Mg(VxCr1−x)2O4 (x = 0.25) [Fd-3m], random alloy by r2SCAN+U -> ΔH_mix 4.0 meV/atom, regular-solution coefficient of the mixing energy 0.075 eV per shared site, ρ_calc 4.35 g/cm³, relative excess volume V^E/V_Vegard 0.1 %
PtSrZn [P-6m2] by mBEEF -> N(E) within ~0.2 eV of EF 0.384 states/eV per atom
Ag2BeSnTe4 [I-4] by r2SCAN+rVV10 -> ρ_calc 5.93 g/cm³, decomposition energy ΔEd (compound minus competing phases) 21 meV/atom, cohesive energy 3.15 eV/atom
ordered SiTe0.875S0.125 [R3m] by r2SCAN+rVV10 -> average volume per atom 24.3 Å³/atom